Calculated properties

- Zn₃V₁₂Si (space group Pmmm, orthorhombic): r2SCAN energy above the convex hull 36 meV per atom, cohesive energy 4.20 eV atom⁻¹, total DOS at the Fermi energy 1.08 per eV per atom, unrenormalised electronic heat capacity coefficient 40.6 mJ/(mol K²), D_calc 6.48 g/cm3
- titanium aluminide (TiAl) (space group P-6m2, hexagonal): PBEsol+DMFT Sommerfeld coefficient 7.662 mJ/(mol K²)